Simulation summary

| formula | symmetry | theory | result |
|---|---|---|---|
| Au3La2Sb | Pmm2, #25 | DFT (r2SCAN) | energy above the ground-state hull 65 meV atom⁻¹; cohesion energy 4.41 eV per atom; N(EF) 0.45 per eV per atom; bare linear specific-heat coefficient γb 6.36 mJ/(mol K²); density 10.64 g/cm^3; ΔEf with SOC -0.980 eV per atom |
| HgAg4Cl7 | P-1, #2 | r2SCAN+rVV10 | energy above the ground-state hull 9 meV atom⁻¹; cohesion energy 2.58 eV per atom; N(EF) 0.36 per eV per atom; bare linear specific-heat coefficient γb 10.3 mJ/(mol K²); density 5.33 g/cm^3; ΔEf with SOC -0.696 eV per atom |
| Zr2PtZn | Amm2 | DFT (r2SCAN) | energy above the ground-state hull 59 meV atom⁻¹; cohesion energy 5.34 eV per atom; N(EF) 0.82 per eV per atom; bare linear specific-heat coefficient γb 7.76 mJ/(mol K²); density 9.70 g/cm^3; ΔEf with SOC -0.706 eV per atom |
| Ni2RhB | Cmcm | DFT (r2SCAN) | energy above the ground-state hull 16 meV atom⁻¹; cohesion energy 5.46 eV per atom; N(EF) 0.84 per eV per atom; bare linear specific-heat coefficient γb 7.88 mJ/(mol K²); density 9.54 g/cm^3 |
| Zn3Au2Pd4 | C2/m, #12 | DFT (r2SCAN) | energy above the ground-state hull 60 meV atom⁻¹; cohesion energy 3.46 eV per atom; N(EF) 0.32 per eV per atom; bare linear specific-heat coefficient γb 6.75 mJ/(mol K²); density 12.57 g/cm^3; ΔEf with SOC -0.390 eV per atom |
| AlGaPdRh | P4mm, #99 | DFT (r2SCAN) | energy above the ground-state hull 95 meV atom⁻¹; cohesion energy 4.81 eV per atom; N(EF) 0.32 per eV per atom; bare linear specific-heat coefficient γb 3.04 mJ/(mol K²); density 9.15 g/cm^3 |
| CuPt2Sr2 | Immm, #71 | DFT (r2SCAN) | energy above the ground-state hull 0.0 meV atom⁻¹; cohesion energy 4.49 eV per atom; N(EF) 0.31 per eV per atom; bare linear specific-heat coefficient γb 3.65 mJ/(mol K²); density 9.20 g/cm^3; ΔEf with SOC -0.692 eV per atom |
| Ag3NiBa6 | P21/c, #14 | DFT (r2SCAN) | energy above the ground-state hull 65 meV atom⁻¹; cohesion energy 2.65 eV per atom; N(EF) 0.69 per eV per atom; bare linear specific-heat coefficient γb 16.3 mJ/(mol K²); density 4.79 g/cm^3 |
| SrPt2Bi4 | P42/mnm | r2SCAN+rVV10 | energy above the ground-state hull 106 meV atom⁻¹; cohesion energy 3.89 eV per atom; N(EF) 0.47 per eV per atom; bare linear specific-heat coefficient γb 7.77 mJ/(mol K²); density 11.63 g/cm^3; ΔEf with SOC -0.328 eV per atom |
| SnRh3 | P63/mmc, #194 | DFT (r2SCAN) | energy above the ground-state hull 21 meV atom⁻¹; cohesion energy 5.16 eV per atom; N(EF) 0.79 per eV per atom; bare linear specific-heat coefficient γb 7.44 mJ/(mol K²); density 11.74 g/cm^3; ΔEf with SOC -0.264 eV per atom |
| Pd9Mg2La | P4/mmm, #123 | DFT (r2SCAN) | energy above the ground-state hull 30 meV atom⁻¹; cohesion energy 4.25 eV per atom; N(EF) 0.80 per eV per atom; bare linear specific-heat coefficient γb 22.7 mJ/(mol K²); density 9.69 g/cm^3 |
| PbAg2K3Cl9 | P-3m1, #164 | r2SCAN+rVV10 | energy above the ground-state hull 58 meV atom⁻¹; cohesion energy 3.03 eV per atom; N(EF) 0.34 per eV per atom; bare linear specific-heat coefficient γb 12.0 mJ/(mol K²); density 3.40 g/cm^3; ΔEf with SOC -1.411 eV per atom |